1. InAlPSb in Pm: PBE volume of the unit cell (8 atoms) 228.4 Å³
2. Li₂SrGeS₄ in I4̄2m: HSE06 volume of the unit cell (16 atoms) 336.2 Å³
3. Li₂Mg₂NiRhIn₂ in P4̄m2: r2SCAN volume of the unit cell (8 atoms) 127.5 Å³, volume per atom 15.94 Å³
4. Cu2CdSiTe3S in Cm: HSE06 volume of the unit cell (Z = 2) 413.3 Å³, volume per atom 25.83 Å³
5. Zn₂InAs₂ in I4/mmm: r2SCAN-L volume of the unit cell (10 atoms) 218.7 Å³
6. NbS4 in C2/c: r2SCAN+rVV10 volume of the unit cell (Z = 8) 899.2 Å³
7. CoSO₄·4H₂O in P2₁/c: r2SCAN+U+rVV10 volume of the unit cell (72 atoms) 609.1 Å³
8. Na₂LiSb in P6₃/mmc: vdW-DF-cx volume of the unit cell (8 atoms) 210.2 Å³, volume per atom 26.27 Å³
9. Sr₂Pd₄ZnPb₃ in P4̄m2: r2SCAN volume of the unit cell (10 atoms) 238.4 Å³, volume per atom 23.84 Å³
10. zinc-blende AlP: LDA volume of the unit cell 161.2 Å³, number of atoms in the cell 8
11. F in I4/m: LDA volume of the unit cell (16 atoms) 199.3 Å³, volume per atom 12.46 Å³
12. ZnAl₂TiN₄ in P3m1: r2SCAN volume of the unit cell 84.00 Å³, number of formula units Z 1